## Dy2GeO5 [C2/c]
r2SCAN shifted to the HSE06 gap results
n(0): 1.83
electronic part of the relative permittivity (εel): 3.33
refractive index n (λ = 589 nm): 1.85
long-wavelength birefringence: 0.027
Δn at 589 nm: 0.028
Abbe's number: 51

## scheelite-type strontium tungstate
r2SCAN shifted to the HSE06 gap results
n(0): 1.91
electronic part of the relative permittivity (εel): 3.64
refractive index n (λ = 589 nm): 1.94
long-wavelength birefringence: 0.031
Δn at 589 nm: 0.032
Abbe's number: 41
experiment: refractive index = 1.8719 (at 589 nm, along c)

## K3Ho3ZrSe8 [R-3m]
r2SCAN+rVV10 shifted to the HSE06 gap results
n(0): 2.37
electronic part of the relative permittivity (εel): 5.63
refractive index n (λ = 589 nm): 2.62
long-wavelength birefringence: 0.203
Δn at 589 nm: 0.346
photon energy at which the direct absorption coefficient reaches 1 μm⁻¹: 2.34 eV

## C12H12CoN10O10S2 [P-1]
r2SCAN+rVV10 shifted to the HSE06 gap results
n(0): 1.65
electronic part of the relative permittivity (εel): 2.72
refractive index n (λ = 589 nm): 1.67
long-wavelength birefringence: 0.161
Δn at 589 nm: 0.169
Abbe's number: 51

## RbCd2PuCl8 [P-1]
r2SCAN+rVV10 shifted to the HSE06 gap results
n(0): 1.69
electronic part of the relative permittivity (εel): 2.85
refractive index n (λ = 589 nm): 1.71
long-wavelength birefringence: 0.041
Δn at 589 nm: 0.043
Abbe's number: 48

## BaSi6ON8 [Imm2]
r2SCAN shifted to the HSE06 gap results
n(0): 1.95
electronic part of the relative permittivity (εel): 3.79
refractive index n (λ = 589 nm): 1.98
long-wavelength birefringence: 0.012
Δn at 589 nm: 0.012
Abbe's number: 46

## ScPuCl6 [C2/m]
r2SCAN+rVV10 shifted to the HSE06 gap results
n(0): 1.78
electronic part of the relative permittivity (εel): 3.16
refractive index n (λ = 589 nm): 1.81
long-wavelength birefringence: 0.088
Δn at 589 nm: 0.098
Abbe's number: 39

## Mg3Mn5O4(BO3)4 [P1]
r2SCAN+U shifted to the HSE06 gap results
n(0): 1.96
electronic part of the relative permittivity (εel): 3.84
refractive index n (λ = 589 nm): 2.19
long-wavelength birefringence: 0.280
Δn at 589 nm: 0.706
photon energy at which the direct absorption coefficient reaches 1 μm⁻¹: 2.19 eV

## Li2YNpCl8 [P2/m]
r2SCAN+rVV10 shifted to the HSE06 gap results
n(0): 1.77
electronic part of the relative permittivity (εel): 3.13
refractive index n (λ = 589 nm): 1.81
long-wavelength birefringence: 0.073
Δn at 589 nm: 0.094
Abbe's number: 28

## CsRbTlSb [Imm2]
r2SCAN+rVV10 shifted to the HSE06 gap results
n(0): 3.30
electronic part of the relative permittivity (εel): 10.9
refractive index n (λ = 589 nm): 2.74
long-wavelength birefringence: 1.050
Δn at 589 nm: 1.490
photon energy at which the direct absorption coefficient reaches 1 μm⁻¹: 0.96 eV

## K2CdNp3O12 [C2/m]
r2SCAN shifted to the HSE06 gap results
n(0): 1.95
electronic part of the relative permittivity (εel): 3.79
refractive index n (λ = 589 nm): 2.02
long-wavelength birefringence: 0.056
Δn at 589 nm: 0.089
Abbe's number: 18

## CaInPuBr6 [P-31c]
r2SCAN+rVV10 shifted to the HSE06 gap results
n(0): 1.86
electronic part of the relative permittivity (εel): 3.44
refractive index n (λ = 589 nm): 1.91
long-wavelength birefringence: 0.023
Δn at 589 nm: 0.025
photon energy at which the direct absorption coefficient reaches 1 μm⁻¹: 2.85 eV

## Ca4Ni3CoSi8O24 [P2]
r2SCAN+U shifted to the HSE06 gap results
n(0): 1.73
electronic part of the relative permittivity (εel): 2.98
refractive index n (λ = 589 nm): 1.74
long-wavelength birefringence: 0.034
Δn at 589 nm: 0.036
Abbe's number: 62

## K5CuO2S [P4/mmm]
r2SCAN+rVV10 shifted to the HSE06 gap results
n(0): 1.72
electronic part of the relative permittivity (εel): 2.95
refractive index n (λ = 589 nm): 1.78
long-wavelength birefringence: 0.022
Δn at 589 nm: 0.028
Abbe's number: 16

## CaNb(BO3)2 [R-3]
r2SCAN shifted to the HSE06 gap results
n(0): 1.87
electronic part of the relative permittivity (εel): 3.48
refractive index n (λ = 589 nm): 2.09
long-wavelength birefringence: 0.147
Δn at 589 nm: 0.450
photon energy at which the direct absorption coefficient reaches 1 μm⁻¹: 2.17 eV

## Ac2CuOsO8 [P-1]
r2SCAN shifted to the HSE06 gap results
n(0): 3.50
electronic part of the relative permittivity (εel): 12.3
refractive index n (λ = 589 nm): 2.77
long-wavelength birefringence: 1.877
Δn at 589 nm: 1.022
photon energy at which the direct absorption coefficient reaches 1 μm⁻¹: 1.01 eV